Simulation summary

Compound & Symmetry & Method & Remark & Result \\
\hline
Sc5SiS4 & I4/m, No. 87 & r2SCAN & - & unit cell volume (20 atoms) 366.0 Å³; volume per atom 18.30 Å³ \\
TaNbAgCo3 & R3m, No. 160 & r2SCAN & doubtful: the cells may be in different spin or electronic states, so their differences needn't come from the stated change & unit-cell volume (hexagonal axes, 18 atoms) 245.8 Å³ \\
Tl2SrNpF8 & Pmmm & r2SCAN & - & cell volume V 214.9 Å³; number of atoms in the cell 12 \\
AgCu3In2 & P3m1, No. 156 & r2SCAN-L & - & unit cell volume 102.2 Å³; number of atoms in the cell 6 \\
AgCu2Al4 & R-3m, No. 166 & PET-OMAD-S (machine-learned potential) & - & unit cell volume (hexagonal axes) 309.3 Å³; number of atoms in the cell 21 \\
YCuSSe & Cmm2, No. 35 & HSE06 & - & unit cell volume 351.6 Å³; number of formula units Z 4; volume per atom 21.97 Å³ \\
CaNiTi2O6 & C2/c, No. 15 & r2SCAN+U & - & volume of the unit cell (Z = 4) 481.6 Å³; volume per atom 12.04 Å³ \\
Ba2Zn4AlGaIn2 & Amm2, No. 38 & PBEsol & - & unit cell volume (20 atoms) 463.2 Å³ \\
Co2GeSi & P21/m & PBEsol & - & unit cell volume 96.58 Å³; number of atoms in the cell 8 \\
Cs2AgCoI4Cl2 & C2/m & HSE06 & - & conventional cell volume 763.9 Å³; number of atoms in the cell 20 \\
In7AlP7As & Pm, No. 6 & r2SCAN & - & unit-cell volume 405.3 Å³; number of formula units Z 1 \\
PTeS & C2/m, No. 12 & PBEsol & - & cell volume (12 atoms) 281.5 Å³ \\
dichromium nitride & P42/mnm, No. 136 & AM05 & - & volume of the conventional unit cell (Z = 2) 57.17 Å³ \\
strontium hafnate & Cmcm, No. 63 & SOGGA11 & - & unit cell volume 439.0 Å³; number of formula units Z 4; volume per atom 21.95 Å³ \\
Cd3HgSeTe3 & R3m, No. 160 & Stillinger-Weber (force field) & - & unit cell volume (hexagonal axes) 775.4 Å³; number of formula units Z 3 \\
Mg3(BO3)(OH)2F & P21/m, No. 11 & r2SCAN+rVV10 & - & volume of the conventional unit cell 214.3 Å³; number of formula units Z 2 \\